First-principles data

At the r2SCAN+U shifted to the HSE06 gap level, triclinic SrCaVP2O8 in P-1 shows a threshold energy for direct absorption of 1 per micrometer of 5.09 eV, a calculated energy difference ΔE (absorption onset minus band gap) of 1.13 eV, a threshold energy for direct absorption of 10 per micrometer of 7.89 eV, a coefficient of direct absorption for 589 nm light of 0.00 per μm and an ideal solar conversion efficiency of a 0.5 micron thick PV cell without phonon-assisted absorption of 0.0 %.
At the SCAN level, BAl3Sb4 in R3m (at 1.5 GPa) shows an average DOS within approximately ±0.2 eV of the Fermi level of 0.030 states/eV per atom.